Simulation summary

chalcopyrite MgSiP2 (I-42d), carriers: holes, per-atom: 0.1 | DFT-PBEsol | superconducting temperature with 0.1 holes per atom 5.0 K | superconducting temperature by anisotropic theory with 0.1 holes per atom 5.8 K | electron-phonon coupling λ with 0.1 holes per atom 0.68 | logarithmic mean energy of the phonons that couple with 0.1 holes per atom 15.4 meV